Ag2CuPS4 [Aem2] was studied in MACE-MPA-0 (machine-learned potential), where its formation enthalpy equals -0.22 eV/atom. SiGeO4 [P1] (+1% biaxial strain in the (100) plane, other dimensions held) was studied in r²SCAN, where its lowest zone-center optical phonon frequency (negative if imaginary) equals 62.86 cm^-1, its mean clamped-ion dielectric constant equals 2.611 and its directionally averaged long-wavelength refractive index equals 1.616. Within r2SCAN+rVV10, the Os (0001)–La-terminated La2SiO5 (010) (X1 oxyorthosilicate structure) interface is found to have an equilibrium interfacial distance d_0 of 2.09 Å. Within PBEsol, TiTa7 [P4/mmm] is found to have a lowest zone-center optical phonon frequency (negative if imaginary) of 80.70 cm^-1. Within r²SCAN, W2CoRh [Pmm2] is found to have an intrinsic resistivity at 300 K of 16.5 micro-ohm cm. Within r²SCAN, BaBeS2 [Ama2] is found to have a splitting of the top two valence bands of 0.36 eV. CaZn [Cmcm] was studied in r²SCAN, where its Zn 3d PDOS per atom integrated over occupied states equals 10 and its occupied Zn 3d band center relative to the Fermi level equals -7.34 eV. Within r²SCAN, Nd(ClO4)3 [P63/m] (remark: 4f levels left out) is found to have an energy above the convex hull of 106 meV atom⁻¹ and a theoretical density of 3.33 g/cm^3.